Calculated properties

hexagonal NiSb(10-10)/B3 AlSb(110); r²SCAN+rVV10 with HSE06 band edges (remark: this method failed a lab check: a barrier's change between two metals on one substrate); electron barrier 1.03 eV; hole barrier 0.52 eV
Na/ZnO(10-10) interface; r²SCAN with HSE06 band edges (remark: this method failed its lab check); electron barrier -0.13 eV; hole barrier 2.63 eV
Yb/GaN(0001) interface; r²SCAN with HSE06 band edges (remark: this method failed its lab check); electron barrier 0.74 eV; hole barrier 2.41 eV
PdCu/AlGaN2(000-1) interface; r²SCAN with HSE06 band edges (remark: this method failed its lab check); electron barrier 2.40 eV; hole barrier 1.79 eV
YCu2 on InAlAs2(001); r²SCAN with HSE06 band edges (remark: this method failed its lab check); electron barrier 0.18 eV; hole barrier 1.18 eV
MAX-phase Ti2GaN(0001)/pyrochlore-type La2Zr2O7(110); r²SCAN+rVV10 with HSE06 band edges (remark: this method failed a lab check: a barrier's change between two metals on one substrate); electron barrier 1.18 eV; hole barrier 4.36 eV
YH2/AlGaN2(0001) interface; r²SCAN with HSE06 band edges (remark: this method failed its lab check); electron barrier 1.57 eV; hole barrier 2.61 eV
L12 NbRh3(110)/trigonal BaMg2As2(0001); r²SCAN+rVV10 with HSE06 band edges (remark: this method failed a lab check: a barrier's change between two metals on one substrate); electron barrier 0.594 eV; hole barrier 0.979 eV
Pm-3m TiRe(110) on Cmcm BaPdS2(110); r²SCAN+rVV10 with HSE06 band edges (remark: this method failed a lab check: a barrier's change between two metals on one substrate); electron barrier 0.0888 eV; hole barrier 1.11 eV
single-layer h-BN in contact with MoSi2(110); r²SCAN+rVV10 with HSE06 band edges; electron barrier 2.586 eV; hole barrier 3.035 eV
S in place of Si at the interface of NiSi2(110) on Si(110), 1.59×10¹⁴ per cm²; HSE (remark: an idealized interface; the same calculation in r2SCAN failed its lab check); electron barrier 0.35 eV; hole barrier 0.80 eV
single-layer SnS in contact with NbC(100); r²SCAN+rVV10 with HSE06 band edges (remark: this method failed a lab check: a barrier's change between two contacts, against spectra); electron barrier 0.613 eV; hole barrier 1.525 eV
Ho/AlP(110) interface; r²SCAN with HSE06 band edges (remark: this method failed a lab check: a barrier's change between two contacts on one III–V crystal; this method failed a lab check: a barrier's change between two nitrides or other such compounds on Si or Ge; 4f levels left out); electron barrier 0.39 eV; hole barrier 1.86 eV
interfacial N occupying an Ge-or-Si site in the PtSi(110)/Si0.5Ge0.5(111) contact, 1.25×10¹⁴/cm²; HSE (remark: another sort of site lies lower; the Fermi level reaches a band edge; an idealized interface; the same calculation in r2SCAN failed its lab check); electron barrier 0.97 eV; hole barrier -0.05 eV
P63/mmc ZrNi3(10-10) on P63/mmc GaSe(0001); r²SCAN+rVV10 with HSE06 band edges (remark: this method failed a lab check: a barrier's change between two metals on one substrate); electron barrier 0.63 eV; hole barrier 1.17 eV
monoclinic CuAl(001)/cubic ErAuSn(110); r²SCAN+rVV10 with HSE06 band edges (remark: this method failed a lab check: a barrier's change between two metals on one substrate; 4f levels left out); electron barrier 0.16 eV; hole barrier -0.13 eV
monolayer WSe2 on Pt(111); r²SCAN+rVV10 with HSE06 band edges (remark: this method failed a lab check: a barrier's change between two contacts, against spectra); electron barrier 1.19 eV; hole barrier 0.560 eV
hexagonal Pr(0001)/scheelite-type CaZnF4(112); r²SCAN+rVV10 with HSE06 band edges (remark: this method failed a lab check: a barrier's change between two metals on one substrate; 4f levels left out); electron barrier 0.43 eV; hole barrier 7.39 eV
trigonal HfTe2(0001)/cubic ZnS(110); r²SCAN+rVV10 with HSE06 band edges (remark: this method failed a lab check: a barrier's change between two metals on one substrate); electron barrier 1.53 eV; hole barrier 1.87 eV
delafossite PtCoO2(01-12)/zircon-type NbBO4(100); r²SCAN+rVV10 with HSE06 band edges (remark: this method failed a lab check: a barrier's change between two metals on one substrate); electron barrier 0.82 eV; hole barrier 3.49 eV
HfGa3/ZnO(0001) interface; r²SCAN with HSE06 band edges (remark: this method failed its lab check); electron barrier -1.23 eV; hole barrier 3.73 eV
cubic LaCd(100)/trigonal CaSb2O6(10-11); r²SCAN+rVV10 with HSE06 band edges (remark: this method failed a lab check: a barrier's change between two metals on one substrate); electron barrier 0.28 eV; hole barrier 4.53 eV
single-layer MoSSe (Se side down) in contact with ZrSiS; r²SCAN+rVV10 with HSE06 band edges (remark: this method failed a lab check: a barrier's change between two contacts, against spectra); electron barrier 1.255 eV; hole barrier 0.692 eV
interface between Rh(111) and HfO2(100) (polar orthorhombic hafnia structure); r²SCAN+rVV10 with HSE06 band edges; electron barrier 2.46 eV